r2SCAN predicts that tetragonal RhCoCaSi2 (space group No. 119) has a volume of 16 Å³/atom.
r2SCAN with spin–orbit coupling gives holes in Rb2CdCl4 (space group I4/mmm) a Seebeck coefficient at 600 K (doping 1e+18 per cm³) of 768 μV/K, a Seebeck coefficient at 600 K (doping 1e+19 per cm³) of 570 μV/K, a Seebeck coefficient at 600 K (doping 1e+20 per cm³) of 374 μV/K and a Seebeck coefficient at 600 K (doping 1e+21 per cm³) of 187 μV/K.
r2SCAN predicts that SmNiSi2 (space group Cmcm) has a mean Bader charge (Sm) of 1.52 e, a mean Bader charge (Ni) of -0.89 e and a mean Bader charge (Si) of -0.31 e.
HSE06 with spin–orbit coupling predicts that the interface of Zn0.9375Mg0.0625Se with In0.125Al0.875P, coherently strained to (110)-oriented GaAs has a hole barrier from the first layer into the second of -0.248 eV, a theoretical first layer's gap of 2.37 eV and a theoretical second layer's gap of 2.09 eV.
PBEsol gives orthorhombic Ga4Pt3PdLa3 (space group No. 44) a mean distance from Pt to its 3 nearest neighbours of 2.523 Å.
HSE06 gives tetragonal RuAuCaSi2 (space group No. 119) a volume of 17 Å³/atom.
r2SCAN predicts that orthorhombic AuAg2Sc (space group No. 59) has a theoretical band gap with spin-orbit coupling of 0.00 eV.
r2SCAN gives hexagonal Al3Au7 (space group No. 186) a reflectance (450 nm) of 65 %, a reflectance (550 nm) of 64 %, a reflectance (633 nm) of 66 % and a reflectance (650 nm) of 67 %.
r2SCAN gives tetragonal GaZnNi2 (space group No. 123) a reflectance (450 nm) of 44 %, a reflectance (550 nm) of 48 %, a reflectance (633 nm) of 57 % and a reflectance (650 nm) of 58 %.
r2SCAN+rVV10 gives monoclinic SnO2Se2Cl8 (space group No. 15) a mean phonon frequency (Sn) of 162 cm-1, a mean phonon frequency (O) of 439 cm-1, a mean phonon frequency (Se) of 205 cm-1 and a mean phonon frequency (Cl) of 165 cm-1.
r2SCAN gives KNaTeO3·3H2O (space group P31c) an elastic constant (C11) of 52.4 GPa, an elastic constant (C12) of 15.3 GPa, an elastic constant (C13) of 20.2 GPa, an elastic constant (C33) of 42.1 GPa, an elastic constant (C44) of 18.7 GPa and an elastic constant (C15) of -0.1 GPa.
r2SCAN+rVV10 predicts that orthorhombic NiSb2 (010) on a hexagonal GaS (0001) substrate (remark: this method failed a lab check: work of separation) has a work of separation of 0.24 J/m².